DFT-r2SCAN run on Tc3Ti (space group P4/mmm) finished: energy above competing phases = 46 meV/atom, states at Fermi level = 0.68 per eV per atom
r2SCAN+U run on FeO4Sr2 (space group Cmce) finished: energy above competing phases = -24 meV/atom